[DFT (r2SCAN)] Pt2AuZn5 [I4/mmm]: real permittivity ε′ at 633 nm = -17, imaginary part of the dielectric constant at a wavelength of 633 nm = 9.4